Calculated properties

rocksalt TiC [Fm3̄m] was studied in PBEsol, where its max. Γ phonon freq. (computed cell) equals 597.5 1/cm, its Poisson's ratio (Voigt–Reuss–Hill average) equals 0.216, its polycrystalline P-wave velocity equals 10.13 km/s, its polycrystalline shear wave velocity equals 6.093 km/s and its ΘD (elastic) equals 934.3 K. When TiC (Fm-3m) is measured, the Poisson's ratio is 0.199 (cubic, 293 K, polycrystal average from single-crystal data), the longitudinal speed of sound is 10.12 km/s (ceramic, ultrasonic pulse-echo), the transverse speed of sound is 6.1 km/s (ceramic, 96% dense, pulse-echo ultrasonic) and the Debye temperature is 940 K (from elastic constants, per gram-atom of alloy).
Within PBE, tetragonal La₃LuO₄Cl₄ [I4mm] is found to have a max. Γ phonon freq. (computed cell) of 540.2 1/cm.